Computed values

DFT-r2SCAN gives an aluminum–germanium defect pair (Al_Ga–Ge_Ga) in hexagonal GaN a complex binding energy (Al_Ga⁰ + Ge_Ga⁺¹ -> (Al_Ga–Ge_Ga)⁺¹, isolated defects minus complex) of -0.01 eV.
DFT-HSE06 gives C on O's site next to C on O's site in α-quartz SiO2 [P3221] a complex binding energy (EF = Ev + Eg/2, isolated defects minus complex) of 4.72 eV and a complex binding energy (neutral defects, isolated defects minus complex) of 4.72 eV.
DFT-HSE06 predicts that an arsenic–phosphorus defect pair (As_Si–P_Si) in 4H-SiC has a complex binding energy (As_Si⁺¹ + P_Si⁺¹ -> (As_Si–P_Si)⁺², isolated defects minus complex) of -0.46 eV and a complex binding energy (As_Si⁺¹ + P_Si⁺¹ + 2 e⁻ -> (As_Si–P_Si)⁰, isolated defects minus complex) of 0.19 eV.
DFT-HSE06 gives Ga on Zn's site next to N on O's site in InGaZnO4 [P2/m] (an ordered alloy) (remark: Ga_Zn–N_O(+4) may not be converged; the host may rearrange around N_O(+3); N_O(+3) may not be converged) a complex binding energy (Ga_Zn⁺¹ + N_O⁺³ -> (Ga_Zn–N_O)⁺⁴, isolated defects minus complex) of -1.26 eV.